{"formula": "InPb2LiBr6", "sg": "#146", "xc": "r2SCAN+rVV10", "energy above hull [meV/atom]": 72, "cohesive energy [eV/atom]": 3.00, "density [g/cm³]": 5.06, "formation energy with spin-orbit coupling [eV/atom]": -1.005}
{"formula": "CuTlCsCl4", "sg": "#11", "xc": "r2SCAN+U+rVV10", "energy above hull [meV/atom]": 37, "density [g/cm³]": 4.43, "formation energy with spin-orbit coupling [eV/atom]": -1.288}
{"formula": "Zr2Ca3O7", "sg": "#63", "xc": "r2SCAN", "energy above hull [meV/atom]": 61, "cohesive energy [eV/atom]": 6.60, "density [g/cm³]": 4.20}
{"formula": "C10H13N3O7", "sg": "#4", "xc": "r2SCAN+rVV10", "energy above hull [meV/atom]": 411, "cohesive energy [eV/atom]": 4.59, "density [g/cm³]": 1.50}
{"formula": "RaP2F12", "sg": "#1", "xc": "r2SCAN+rVV10", "energy above hull [meV/atom]": 0.0, "cohesive energy [eV/atom]": 4.46, "density [g/cm³]": 4.14, "formation energy with spin-orbit coupling [eV/atom]": -3.164}
{"formula": "CaUO2(SeO3)2", "sg": "P-1", "xc": "r2SCAN", "energy above hull [meV/atom]": 0.0, "cohesive energy [eV/atom]": 5.11, "density [g/cm³]": 5.08, "formation energy with spin-orbit coupling [eV/atom]": -2.174}
{"formula": "NiMnO2(OH)", "sg": "Cmc21", "xc": "r2SCAN+U", "energy above hull [meV/atom]": 0.0, "density [g/cm³]": 4.88}
{"formula": "TcRbO3", "sg": "#2", "xc": "r2SCAN", "energy above hull [meV/atom]": 8, "cohesive energy [eV/atom]": 4.89, "density [g/cm³]": 4.01}
{"formula": "KMnFeCl6", "sg": "P312", "xc": "r2SCAN+U+rVV10", "energy above hull [meV/atom]": 15, "density [g/cm³]": 2.53}
{"formula": "VOF", "sg": "C2", "xc": "r2SCAN+U", "energy above hull [meV/atom]": 7, "density [g/cm³]": 4.33, "lab value": "VOF (rutile, P42/mnm): density = 4.46 g/cm³ (directly observed density)"}
{"formula": "GaCuLa2S5", "sg": "#36", "xc": "r2SCAN", "energy above hull [meV/atom]": 49, "cohesive energy [eV/atom]": 4.93, "density [g/cm³]": 4.85}
{"formula": "Rh2TaYSb2", "sg": "#31", "xc": "r2SCAN", "energy above hull [meV/atom]": 0.0, "cohesive energy [eV/atom]": 5.58, "density [g/cm³]": 9.40, "formation energy with spin-orbit coupling [eV/atom]": -0.901}
{"formula": "VGaRbF6", "sg": "#149", "xc": "r2SCAN+U", "energy above hull [meV/atom]": 19, "density [g/cm³]": 3.54}
{"formula": "InKCl2", "sg": "#123", "xc": "r2SCAN+rVV10", "energy above hull [meV/atom]": 76, "cohesive energy [eV/atom]": 3.15, "density [g/cm³]": 3.02}
{"formula": "dihydroxyaluminum sodium carbonate", "sg": "#74", "xc": "r2SCAN", "energy above hull [meV/atom]": 0.0, "cohesive energy [eV/atom]": 5.09, "density [g/cm³]": 2.45, "lab value": "density = 2.4 g/cm³ (printed as relative density)"}
{"formula": "Cs2Ag2Ni(SCN)6·2H2O", "sg": "#14", "xc": "r2SCAN+rVV10", "energy above hull [meV/atom]": 180, "cohesive energy [eV/atom]": 4.49, "density [g/cm³]": 3.03}
{"formula": "PaTl2Sb2Se6", "sg": "#12", "xc": "r2SCAN+rVV10", "energy above hull [meV/atom]": 45, "cohesive energy [eV/atom]": 3.73, "density [g/cm³]": 6.61, "formation energy with spin-orbit coupling [eV/atom]": -0.668}
{"formula": "C16H20Cl2NiO10", "sg": "#2", "xc": "r2SCAN+rVV10", "energy above hull [meV/atom]": 202, "cohesive energy [eV/atom]": 4.73, "density [g/cm³]": 1.75}
{"formula": "Mo2P4O15", "sg": "#4", "xc": "r2SCAN+U", "energy above hull [meV/atom]": 0.0, "density [g/cm³]": 3.19}
{"formula": "Cu3Ca2Ra2Tl2O10", "sg": "#44", "xc": "r2SCAN+U", "remark": "Two compounds that might be among its lowest competing phases, Tl7Ra8Ca8Cu12O39 (structure by analogy, space group I4/mmm, with 74 atoms in its primitive cell) and Tl5Ra6Ca6Cu9O29 (structure by analogy, space group P4/mmm, with 55 atoms in its primitive cell), went uncalculated, so the energy above the hull may be too low", "energy above hull [meV/atom]": 16}
{"formula": "ZnCd2Hg2Se5", "sg": "#119", "xc": "r2SCAN+rVV10", "energy above hull [meV/atom]": 23, "cohesive energy [eV/atom]": 2.47, "density [g/cm³]": 6.60, "formation energy with spin-orbit coupling [eV/atom]": -0.539}
{"formula": "YCr3(BO3)4", "sg": "R32", "xc": "r2SCAN+U", "energy above hull [meV/atom]": 14, "density [g/cm³]": 4.11}
{"formula": "Sn2LiBrCl4", "sg": "#12", "xc": "r2SCAN+rVV10", "energy above hull [meV/atom]": 35, "cohesive energy [eV/atom]": 3.25, "density [g/cm³]": 3.98, "formation energy with spin-orbit coupling [eV/atom]": -1.334}
{"formula": "V2MgCl6", "sg": "#12", "xc": "r2SCAN+U+rVV10", "energy above hull [meV/atom]": 0.0, "density [g/cm³]": 2.88}